## intermetallic Ir3RhPt2 [P3m1]
PBEsol results
unit cell volume: 86.23 Å³
number of formula units Z: 1

## Sr4Er2Co6O13 [Fmmm]
PBE+U results
unit cell volume: 1374 Å³
number of formula units Z: 4
volume per atom: 13.74 Å³

## ZnCuAgSiS4 [I-4]
r2SCAN+rVV10 results
unit cell volume: 304.8 Å³
number of formula units Z: 2

## gallium telluride (Ga2Te5) [I4/m]
r²SCAN results
unit cell volume (Z = 2): 459.5 Å³
volume per atom: 32.82 Å³